Calculated properties

We ran DFT-r2SCAN on barium gadolinium tantalum oxide in C2/m, #12 and found that its hole eff. mass (b direction) is 1.6 m_e, its hole effective mass mh* at 4° from [001] is 1.7 m_e and its effective mass of holes at 4° to the bc-plane normal is 1.9 m_e.